Calculated properties

DFT (PBE) gives HfNiGa in P-6m2 a volume of the conventional unit cell of 95.40 Å³ and a number of formula units Z of 2. SCAN+rVV10 gives K2SnTaO6 in Fm-3m a unit cell volume of 523.1 Å³ and a number of formula units Z of 4. r2SCAN meta-GGA gives Hf2Zr2CN in Cmmm a unit cell volume (Z = 2) of 194.6 Å³. r2SCAN-L predicts that BaRu$_2$SiP in I4mm has a unit-cell volume (10 atoms) of 202.6 Å³. r2SCAN meta-GGA gives Sc$_3$Ni$_9$In$_4$ in Pm$\bar{3}$m a unit cell volume (16 atoms) of 231.5 Å³. r2SCAN+U gives Li$_2$AlBO$_4$ in I$\bar{4}$ a volume of the conventional unit cell of 137.8 Å³, a number of atoms in the cell of 16 and a volume per atom of 8.610 Å³. DFT (PBE) predicts that Hf$_2$GeSiO$_8$ in Cmmm has a unit cell volume of 259.1 Å³ and a number of atoms in the cell of 24. MACE-MPA-0 (machine-learned potential) predicts that hexagonal BaVSe3 in P63/mmc has a unit-cell volume (10 atoms) of 249.3 Å³.